Calculated properties

Crystal & Symmetry & Functional & Remark & Result \\
\hline
La$_{6}$CoSn$_{2}$ & Amm2 & DFT (r2SCAN) & - & unit cell volume 564.5 Å³; number of atoms in the cell 18 \\
Fr$_{2}$PdH$_{6}$ & Fm$\bar{3}$m & DFT (r2SCAN) & - & unit cell volume (Z = 4) 773.3 Å³ \\
Nb$_{3}$W$_{2}$Mo$_{2}$ & R$\bar{3}$m & DFT (r2SCAN) & - & unit cell volume (hexagonal axes) 347.5 Å³; number of formula units Z 3 \\
ordered CdS$_{0.5}$Te$_{0.5}$ & P3m1 & DFT (r2SCAN) & - & unit cell volume (4 atoms) 120.4 Å³; volume per atom 30.10 Å³ \\
Lu$_{4}$NO$_{3}$ & Pm$\bar{3}$m & SevenNet-0 (machine-learned potential) & - & unit cell volume 101.9 Å³; number of atoms in the cell 8 \\
K2Sn2O3 & I213 & DFT (r2SCAN) & - & unit cell volume (Z = 4) 584.6 Å³ \\
Ta$_{2}$NbW$_{3}$ & R$\bar{3}$m & DFT (r2SCAN) & - & unit cell volume (hexagonal axes, 18 atoms) 316.5 Å³ \\
Hg$_{5}$Cu$_{3}$ & P4/mmm & DFT-PBEsol & - & unit cell volume (Z = 1) 139.2 Å³ \\
MoCo$_{3}$Si$_{4}$ & R3 & GFN1-xTB (tight binding) & - & unit cell volume (hexagonal axes, 24 atoms) 312.9 Å³ \\
Cs2PbCl2IBr & Fmm2 & DFT-PBEsol & - & unit cell volume (28 atoms) 1157 Å³; volume per atom 41.31 Å³ \\
Cr$_{3}$Pd & Pm$\bar{3}$n & SevenNet-0 (machine-learned potential) & - & unit cell volume 102.3 Å³; number of atoms in the cell 8 \\
La$_{8}$AgCu$_{2}$ & C2/m & DFT-PBEsol & - & unit cell volume 628.4 Å³; number of formula units Z 2 \\
SrPdAu$_{4}$ & P$\bar{6}$m2 & vdW-DF-cx & - & unit cell volume 124.2 Å³; number of atoms in the cell 6 \\
irarsite (IrAsS) & P213 & PET-OMAD-S (machine-learned potential) & - & unit cell volume 193.2 Å³; number of atoms in the cell 12; volume per atom 16.10 Å³ \\
TiSi$_{4}$C$_{5}$ & I$\bar{4}$ & PET-OMAD-S (machine-learned potential) & - & unit cell volume 218.2 Å³; number of formula units Z 2 \\
Mg$_{3}$Ni$_{2}$PdGa$_{3}$ & P$\bar{6}$ & DFT (r2SCAN) & - & unit cell volume 134.4 Å³; number of formula units Z 1 \\
δ-AuSn & P6$_{3}$/mmc & r2SCAN+rVV10 & - & unit cell volume (Z = 2) 90.44 Å³ \\
HgZn$_{2}$S$_{2}$Se & Imm2 & Stillinger-Weber (force field) & - & unit cell volume 270.1 Å³; number of atoms in the cell 12; volume per atom 22.51 Å³ \\
HfSH$_{2}$ & R3m & mBEEF & - & unit cell volume (hexagonal axes, Z = 3) 129.4 Å³ \\
Cd$_{2}$MgSSe$_{2}$ & P3m1 & PET-OMat-S (machine-learned potential) & - & unit cell volume (Z = 1) 165.5 Å³ \\
Fe$_{3}$Ni$_{3}$SbAs$_{2}$ & P$\bar{6}$2m & SevenNet-0 (machine-learned potential) & not the ground state & unit cell volume (Z = 1) 123.2 Å³; volume per atom 13.68 Å³ \\
PdAu & R$\bar{3}$m & PET-OMat-S (machine-learned potential) & - & unit cell volume (hexagonal axes) 99.46 Å³; number of atoms in the cell 6 \\
ZrAlSi & Cmcm & DFT (r2SCAN) & - & unit cell volume 210.5 Å³; number of atoms in the cell 12 \\
B1 yttrium mononitride & - & DFT-PBE & - & unit cell volume (8 atoms) 117.9 Å³ \\